Computed values

Formula & Space group & Theory & Remark & Result \\
\hline
LaP5 & P21/m & r2SCAN meta-GGA & - & unit-cell volume 265.7 Å³; number of atoms in the cell 12 \\
BaCu4Se3 & Cmcm & GGA-PBEsol & - & unit cell volume 620.0 Å³; number of formula units Z 4; volume per atom 19.37 Å³ \\
Fe1 Mn1 O6 Sc2 & R-3 & GGA-PBEsol & not the ground state & conventional cell volume (hexagonal axes, Z = 3) 314.9 Å³ \\
C1 Lu2 & P-3m1 & r2SCAN meta-GGA & - & volume of the unit cell (Z = 1) 62.27 Å³ \\
H4 Mg1 Na2 & I4/mmm & MACE-MPA-0 (machine-learned potential) & - & unit cell volume (14 atoms) 174.5 Å³ \\
Lu1 Pt1 & Pm-3m & GGA-PBE & - & conventional cell volume (2 atoms) 40.42 Å³ \\
Au1 Rb1 & Fm-3m & HSE06 hybrid DFT & - & unit cell volume (Z = 4) 364.6 Å³ \\
Ag3 Cu2 Zn7 & P2/m & r2SCAN meta-GGA & - & unit cell volume (Z = 1) 177.7 Å³ \\
Al1 Ir1 Pt1 Ti1 & I-4m2 & r2SCAN meta-GGA & - & conventional cell volume (Z = 2) 116.4 Å³; volume per atom 14.55 Å³ \\
NaLi3Sr2S4 & Cm & DFT-LDA & - & unit cell volume (20 atoms) 411.1 Å³ \\
Ba6 Br3 Rh1 Se2 & C2/m & r2SCAN+rVV10 & - & unit cell volume (Z = 2) 867.6 Å³ \\
I2 Lu1 O2 Sc1 & P4mm & optB88-vdW & - & unit-cell volume 132.6 Å³; number of atoms in the cell 6; volume per atom 22.10 Å³ \\
B1 Ba2 Ge2 N1 & Ama2 & r2SCAN+rVV10 & - & cell volume (48 atoms) 1186 Å³ \\
Bi2 Ga1 Ir2 & P-3m1 & r2SCAN meta-GGA & - & cell volume V 116.9 Å³; number of formula units Z 1 \\
Ba3 O6 Sr2 Zn1 & C2 & HSE06 hybrid DFT & - & cell volume V 439.1 Å³; number of formula units Z 2 \\
Fe4 Sc1 Ti1 & F-43m & r2SCAN meta-GGA & - & volume of the unit cell 335.3 Å³; number of formula units Z 4; volume per atom 13.97 Å³ \\
Be4 Ni5 Si3 & R-3m & GGA-PBEsol & - & cell volume (hexagonal axes, Z = 3) 376.2 Å³ \\
Pd1 Pt3 Te4 & C2/m & PET-MAD-S 1.6 (machine-learned potential) & - & cell volume V (16 atoms) 350.6 Å³; volume per atom 21.91 Å³ \\
Mn1 Ni4 Pd3 & I4/mmm & HSE06 hybrid DFT & - & volume of the conventional unit cell 217.2 Å³; number of atoms in the cell 16; volume per atom 13.57 Å³ \\
Cl1 Na1 Pb1 Se1 & R3m & MS2 & - & volume of the unit cell (hexagonal axes) 323.8 Å³; number of formula units Z 3 \\
Hf2 Ni3 V5 & Cmcm & r2SCAN meta-GGA & - & unit cell volume 564.4 Å³; number of formula units Z 4 \\
B4 Ta1 Zr1 & P6/mmm & PET-OMAD-S (machine-learned potential) & - & volume of the unit cell 56.84 Å³; number of atoms in the cell 6 \\
Al4 As5 B1 & I-4 & HSEsol & - & unit cell volume (20 atoms) 408.2 Å³ \\
seifertite (SiO2) & - & r2SCAN meta-GGA & - & unit cell volume (Z = 4) 91.82 Å³ \\